DFT results

crystal  space group  theory  result
Mg2SeTe  P-4m2  PBEsol  unit cell volume 118.4 Å³; number of formula units Z 1
HgMgTe2  I-42d  r2SCAN+rVV10  unit cell volume 547.2 Å³; number of atoms in the cell 16
CrRb2I2Cl2  Cmce  r2SCAN+rVV10  unit cell volume (28 atoms) 926.2 Å³; volume per atom 33.08 Å³
marcasite iron ditelluride  Pnnm  PBEsol  unit cell volume (6 atoms) 123.8 Å³
TlSiSe3  R-3  r2SCAN+rVV10  unit cell volume (hexagonal axes, Z = 6) 773.1 Å³
Cu2SrAs2  P4/nmm  PBEsol  unit cell volume (10 atoms) 180.9 Å³
Zn8Ni4Y  I4/mmm  r2SCAN  unit cell volume (Z = 2) 356.7 Å³
Cu4PtIrMg2  I4/mmm  MS-B86bl  unit cell volume (Z = 2) 214.6 Å³